r²SCAN+rVV10 gives CsLiF<sub>2</sub> [C2/c, monoclinic] a unit cell volume of 551.0 Å³, a number of formula units Z of 8 and a volume per atom of 17.22 Å³.

r²SCAN gives IrRh<sub>2</sub>Al<sub>3</sub> [Cmmm, orthorhombic] a volume of the conventional unit cell (12 atoms) of 159.3 Å³ and a volume per atom of 13.27 Å³.

r²SCAN+rVV10 gives ordered Ag<sub>2</sub>Te<sub>0.5</sub>Se<sub>2.5</sub> [I4/m, tetragonal] a cell volume V of 430.0 Å³ and a number of atoms in the cell of 20.

SCAN+rVV10 predicts that ZrSn<sub>3</sub>S<sub>4</sub>Se<sub>4</sub> [P3m1, trigonal] has a unit cell volume of 297.8 Å³, a number of atoms in the cell of 12 and a volume per atom of 24.81 Å³.

GAM predicts that Pd2CuSn4 [R-3m] has a volume of the unit cell (hexagonal axes, Z = 3) of 474.3 Å³.

r²SCAN+D4 gives P<sub>14</sub>Se<sub>6</sub> [P1, triclinic] a unit-cell volume (Z = 1) of 505.0 Å³.

r²SCAN gives Rh<sub>7</sub>Sn<sub>3</sub> [C2/m, monoclinic] a unit-cell volume (Z = 2) of 310.2 Å³.

PBEsol predicts that CdNbIr2 [P4/mmm] has a unit cell volume of 64.23 Å³, a number of formula units Z of 1 and a volume per atom of 16.06 Å³.

r²SCAN+rVV10 gives RbLiP [I4/mmm, tetragonal] a volume of the conventional unit cell (12 atoms) of 300.8 Å³ and a volume per atom of 25.07 Å³.

PET-OMat-S+D3(BJ) (machine-learned potential) predicts that wurtzite ZnSe has a unit-cell volume of 90.74 Å³, a number of atoms in the cell of 4 and a volume per atom of 22.68 Å³.

PET-OMat-S (machine-learned potential) gives Mg<sub>2</sub>Mn<sub>4</sub>Se<sub>4</sub>TeS [Cm, monoclinic] a unit cell volume (24 atoms) of 637.2 Å³.

MACE-MPA-0+D3(BJ) (machine-learned potential) gives Zn<sub>4</sub>AlGaO<sub>7</sub> [P6<sub>3</sub>/mmc, hexagonal] a unit cell volume (26 atoms) of 292.5 Å³ and a volume per atom of 11.25 Å³.

r²SCAN+rVV10 gives Cd<sub>2</sub>SSe [R-3m, rhombohedral] a unit cell volume (hexagonal axes) of 255.4 Å³, a number of formula units Z of 3 and a volume per atom of 21.28 Å³.

rMS-RPBEl gives Na<sub>2</sub>AcLuS<sub>4</sub> [P2/m, monoclinic] a unit cell volume (8 atoms) of 203.7 Å³ and a volume per atom of 25.46 Å³.

PET-OMAD-S (machine-learned potential) gives CsI [Fm-3m] a cell volume V of 444.4 Å³ and a number of formula units Z of 4.

r²SCAN predicts that TaMo<sub>2</sub>N [P4/nmm, tetragonal] has a unit cell volume (8 atoms) of 105.3 Å³ and a volume per atom of 13.16 Å³.

r²SCAN predicts that TaRu<sub>5</sub>Si<sub>4</sub> [R-3m, rhombohedral] has a cell volume V (hexagonal axes, 30 atoms) of 393.3 Å³ and a volume per atom of 13.11 Å³.

TM predicts that La<sub>2</sub>HfZrO<sub>7</sub> [Cm, monoclinic] has a cell volume V of 394.4 Å³ and a number of formula units Z of 2.

PET-MAD-S 1.6 (machine-learned potential) predicts that V<sub>5</sub>Al [Cmmm, orthorhombic] has a conventional cell volume (Z = 2) of 164.0 Å³.

r²SCAN gives ZrTaN<sub>3</sub> [Ibca, orthorhombic] a unit cell volume (80 atoms) of 983.2 Å³.

PBEsol predicts that Cd<sub>3</sub>SeC<sub>3</sub> [P-6m2, hexagonal] has a cell volume of 112.7 Å³, a number of atoms in the cell of 7 and a volume per atom of 16.10 Å³.

HSEsol predicts that Hf<sub>2</sub>InC MAX phase has a cell volume (8 atoms) of 137.9 Å³.

PBEsol predicts that BaSnSSe [Pmm2, orthorhombic] has a unit-cell volume (4 atoms) of 122.5 Å³.

r²SCAN+D4 predicts that HgTe [R-3m] has a volume of the conventional unit cell (hexagonal axes) of 423.6 Å³ and a number of atoms in the cell of 12.

PET-OMat-S (machine-learned potential) gives MgLi<sub>2</sub>SiSe<sub>3</sub>S [Cm, monoclinic] a unit cell volume of 367.5 Å³ and a number of atoms in the cell of 16.

r²SCAN+D4 gives LiSbSe<sub>2</sub> [P-3m1, trigonal] a cell volume V (12 atoms) of 274.0 Å³.

r²SCAN+U gives Cu<sub>2</sub>TiTa<sub>3</sub>O<sub>11</sub> [Cc, monoclinic] a unit cell volume of 818.7 Å³ and a number of formula units Z of 4.

r²SCAN+rVV10 predicts that Rb<sub>2</sub>ZrO<sub>3</sub> [Cmcm, orthorhombic] has a cell volume V of 460.6 Å³, a number of formula units Z of 4 and a volume per atom of 19.19 Å³.

SevenNet-0 (machine-learned potential) gives TaNb<sub>4</sub>VC<sub>3</sub> [Cm, monoclinic] a unit cell volume (Z = 2) of 250.6 Å³ and a volume per atom of 13.92 Å³.

r²SCAN gives Mg3HgSSe3 [Amm2] a conventional cell volume of 418.1 Å³, a number of atoms in the cell of 16 and a volume per atom of 26.13 Å³.

r²SCAN+rVV10 gives SrCaNiGa [R3m] a unit cell volume (hexagonal axes) of 348.4 Å³ and a number of atoms in the cell of 12.

PET-MAD-S 1.6 (machine-learned potential) predicts that InAl<sub>2</sub> [P-3m1, trigonal] has a unit cell volume of 57.49 Å³ and a number of atoms in the cell of 3.